DFT results

Formula	Symmetry	Case	Method	Isotopically pure lattice thermal conductivity [W/(m K)]	Isochoric heat capacity [MJ/(m³ K)]	Heat capacity weighted anharmonic linewidth percent of frequency	Cubic forces at classical thermal displacements percent of harmonic
Na3SbO3	I-43m	at 300 K	DFT-r2SCAN	3.0	2.32	2.8	21